DFT results

vdW-DF-cx run on Hg1 S2 Sn1 in P4mm, No. 99 finished: unit-cell volume (Z = 1) = 96.32 Å³
DFT-PBE run on alpha-Cr finished: cell volume = 23.54 Å³, number of atoms in the cell = 2
DFT-r2SCAN run on P2 Se6 Sr2 in P2₁/c, No. 14 finished: unit-cell volume = 547.8 Å³, number of formula units Z = 2
DFT-r2SCAN run on BaTi5Al3 in P21/m finished: cell volume = 384.7 Å³, number of atoms in the cell = 18